DFT results

Formula & Symmetry & Case & Method & Remark & Result \\
\hline
Cd8Te7Se & F-43m & Te vacancy, site 4a at 0 0 0, in the growth that favours it most & r2SCAN+rVV10 with HSE06 band edges & further charges may be stable & E$_{form}$ (E$_F$ at midgap) 1.49 eV \\
α-Zn$_2$SiO$_4$(12$\bar{3}$$\bar{1}$)/rhombohedral SnSb$_2$Te$_4$(0001) interface, fit 2 & - & - & r2SCAN+rVV10 & - & W$_{sep}$ 0.437 J m⁻²; closest atomic contact across the interface 2.57 Å; interface dipole potential 0.922 eV \\
Ba5V5O14 & C2/m & - & r2SCAN+U & - & distance between the nearest vanadium and oxygen atoms 1.69 Å; distance between the nearest barium and oxygen atoms 2.62 Å \\
ScGe$_2$BiSe$_5$ & R3m & - & HSE06 & - & theoretical smallest valence-to-conduction band gap at the same k-point 0.554 eV \\
wurtzite CdSe & - & H interstitial defect, optimal growth conditions for forming the defect & r2SCAN+rVV10 with HSE06 band edges & further charges may be stable & E$_{form}$ (E$_F$ at midgap) 1.47 eV \\
CaNi$_2$Ga$_3$ & Cmcm & - & r2SCAN & - & theoretical band-gap energy 0.0 eV \\
In4SbTe3 & I4/mmm & - & r2SCAN+rVV10 & - & imaginary part of the interband dielectric function at 3 eV 14; imaginary part of the interband dielectric function at 5 eV 6.3 \\
LiSbS & P4/nmm & - & r2SCAN+rVV10 & - & theoretical band-gap energy 0.0 eV \\
RbV$_2$O$_4$(IO$_3$)$_3$ & Ima2 & - & r2SCAN shifted to the HSE06 gap & - & refractive index for 589 nm light polarised parallel to the a-axis 2.56; index of refraction along b at a wavelength of 589 nm 2.16; refractive index along the c axis at 589 nm 2.15 \\
Sr2Mg2PdPtSi4 & C222 & +1.5% biaxial strain in the (100) plane & r2SCAN & - & DOS near E$_F$ (about ±0.2 eV) 0.307 states/eV per atom; E$_{strained}$ − E$_{unstrained}$ 4.600 meV atom⁻¹; average in-plane stress (tensile positive) 2.518 GPa \\
VMn$_2$Ru & F$\bar{4}$3m & - & r2SCAN & - & E$_f$ -0.2 eV atom⁻¹ \\
In$_2$(CN$_2$)$_3$ & R$\bar{3}$c & calculated at 300 K & r2SCAN & - & percentage ratio of third-order to harmonic forces under classical thermal sampling 15 \\
Ga4Al3In3P4Sb6 & Cm & at 3 GPa & HSE06 & - & theoretical smallest valence-to-conduction band gap at the same k-point 0.766 eV \\
Ti$_4$HfRu & P4/mmm & - & r2SCAN+rVV10 & - & E$_f$ -0.2 eV atom⁻¹ \\
Y$_2$ScPt$_2$ & P4/mbm & - & r2SCAN & - & imaginary part of the interband dielectric function at 3 eV 8.1; imaginary part of the interband dielectric function at 5 eV 8.2 \\
MgIrZn$_2$O$_6$ & R3 & neutral Li interstitial defect, periodic cell with 40 atoms & r2SCAN+SOC & - & DOS near E$_F$ (about ±0.4 eV) 0.431 states/eV per atom \\
Y$_4$HfZrN$_6$ & C2/m & - & PBEsol & - & atomic volume 13 A^3/atom \\
BaPt$_4$In & F$\bar{4}$3m & neutral In antisite on the Ba site, 24-atom supercell, elemental reference states & r2SCAN & - & defect formation enthalpy ΔH$_f$ 2.0 eV \\
RhPS$_4$ & P$\bar{1}$ & - & r2SCAN+rVV10 & - & B/G 1.79; P-wave velocity V$_P$ 3.37 km/s; transverse acoustic velocity 1.91 km/s; average speed of sound 2.12 km/s; Debye temperature T$_D$ 227 K; minimum lattice thermal conductivity κ$_{min}$ 0.52 W/(m K) \\
Ti$_5$Ge$_3$C & P6$_3$/mcm & - & r2SCAN & - & compression modulus 151 GPa \\
SiAsS & P$\bar{1}$ & - & r2SCAN+rVV10 & - & G 13.5 GPa; elastic modulus 34.1 GPa; Poisson's ratio ν 0.26; mass density 3.22 g/cm³; bulk modulus (K) 18.6 GPa; universal anisotropy index (5G_V/G$_R$ + K$_V$/K$_R$ − 6) 12 \\
MnRhCu$_2$ & P4/mmm & - & r2SCAN & - & imaginary part of the interband dielectric function at 0.5 eV 62; imaginary part of the interband dielectric function at 0.75 eV 34; imaginary part of the interband dielectric function at 1 eV 33; imaginary part of the interband dielectric function at 1.25 eV 26; imaginary part of the interband dielectric function at 1.5 eV 33; imaginary part of the interband dielectric function at 2 eV 31 \\
ScZn$_2$ & Imma & - & r2SCAN & - & principal EFG component V$_{zz}$ at the Sc site -2.04 ×10²¹ V/m²; asymmetry parameter of the electric field gradient at Sc 0.16; modulus of the scandium nuclear quadrupole coupling e²Qq/h 10.8 MHz; max. NQR freq. (Sc) 2.31 MHz; principal EFG component V$_{zz}$ at the Zn site 6.06 ×10²¹ V/m²; asymmetry parameter of the electric field gradient at Zn 0.01 \\
Mg2ZrO3 & P21/m & - & r2SCAN & - & E$_f$ -2.9 eV atom⁻¹ \\